{"formula": "MoPt", "sg": "Pmma, No. 51", "xc": "GGA-PBE", "Fermi velocity averaged over the Fermi surface [10⁵ m/s]": 3.600}
{"formula": "hcp magnesium", "case": "under an applied pressure of 2 GPa", "xc": "GGA-PBE", "Fermi velocity averaged over the Fermi surface [10⁵ m/s]": 10.32, "Hill shear modulus [GPa]": 22.11, "Hill-averaged Young's modulus [GPa]": 56.82, "c11 [GPa]": 74.99, "c12 [GPa]": 33.09, "c13 [GPa]": 24.96, "experimental value": "Mg (P63/mmc) at ambient pressure: C12 = 25.6 GPa (single crystal, 298 K, adiabatic, ultrasonic pulse), C13 = 21.4 GPa (single crystal); Mg (hcp, P63/mmc) at ambient pressure: shear modulus = 17.3 GPa (polycrystal), C11 = 59 GPa (298 K); Mg (hexagonal, P63/mmc) at ambient pressure: Young's modulus = 44.7 GPa (298 K)"}
{"formula": "lead", "sg": "I4_1/amd, No. 141", "xc": "GGA-PBE", "remark": "doubtful", "Fermi velocity averaged over the Fermi surface [10⁵ m/s]": 12.59}
{"formula": "In2NAs", "sg": "P-4m2", "xc": "GGA-PBE", "remark": "doubtful", "Fermi velocity averaged over the Fermi surface [10⁵ m/s]": 2.713}
{"formula": "L12 LaPd3", "sg": "Pm-3m, No. 221", "xc": "LDA", "remark": "doubtful", "Fermi velocity averaged over the Fermi surface [10⁵ m/s]": 7.393}
{"formula": "ZnCu", "sg": "P63/mmc", "xc": "PBE+SOC", "remark": "doubtful", "Fermi velocity averaged over the Fermi surface [10⁵ m/s]": 9.810}
{"formula": "HfAl2", "sg": "P6/mmm, No. 191", "xc": "LDA", "Fermi velocity averaged over the Fermi surface [10⁵ m/s]": 5.812}
{"formula": "TiAg", "sg": "P4/nmm, No. 129", "case": "in the TiCd lattice", "xc": "GGA-PBE", "remark": "doubtful", "Fermi velocity averaged over the Fermi surface [10⁵ m/s]": 2.436}
{"formula": "body-centered cubic silver", "xc": "GGA-PBE", "Fermi velocity averaged over the Fermi surface [10⁵ m/s]": 13.96, "E − E_fcc [meV/atom]": 23.21}
{"formula": "D022 vanadium trialuminide", "case": "under an applied pressure of 12 GPa", "xc": "LDA", "Fermi velocity averaged over the Fermi surface [10⁵ m/s]": 2.268}
{"formula": "cubic ReO3", "sg": "Pm-3m", "case": "+2.4% biaxial strain in the (001) plane", "xc": "GGA-PBE", "Fermi velocity averaged over the Fermi surface [10⁵ m/s]": 8.321, "strain energy [meV/atom]": 30.29, "half-trace of the in-plane stress tensor (compression negative) [GPa]": 14.08}
{"formula": "AgCu2Al", "sg": "P-6m2, No. 187", "case": "in the AgCu2Sn lattice", "xc": "r²SCAN", "remark": "doubtful", "Fermi velocity averaged over the Fermi surface [10⁵ m/s]": 9.686}
{"formula": "B2 IrAl", "sg": "Pm-3m", "case": "at 8 GPa", "xc": "AM05", "Fermi velocity averaged over the Fermi surface [10⁵ m/s]": 4.158, "orientationally averaged unscreened plasma frequency [eV]": 4.362, "orientation-averaged ρλ product [10⁻¹⁶ Ω m²]": 23.56}
{"formula": "CrB-type calcium monosilicide", "xc": "LDA", "remark": "doubtful", "Fermi velocity averaged over the Fermi surface [10⁵ m/s]": 3.405}
{"formula": "hcp Re", "sg": "P63/mmc", "case": "+1.2% biaxial strain in the (0001) plane", "xc": "revPBE", "remark": "doubtful", "Fermi velocity averaged over the Fermi surface [10⁵ m/s]": 4.736}
{"formula": "nickeline (nickel arsenide)", "case": "under an applied pressure of 5 GPa", "xc": "WC", "remark": "doubtful", "Fermi velocity averaged over the Fermi surface [10⁵ m/s]": 5.602}
{"formula": "InNaO", "sg": "P4/mmm, No. 123", "xc": "GGA-PBEsol", "remark": "doubtful", "Fermi velocity averaged over the Fermi surface [10⁵ m/s]": 6.033}
{"formula": "hafnium trialuminide", "sg": "Pm-3m, No. 221", "case": "in the HfIr3 lattice", "xc": "LDA", "remark": "doubtful", "Fermi velocity averaged over the Fermi surface [10⁵ m/s]": 8.017}
{"formula": "HfTaN2", "sg": "P-6m2, No. 187", "xc": "r²SCAN", "remark": "doubtful", "Fermi velocity averaged over the Fermi surface [10⁵ m/s]": 4.979}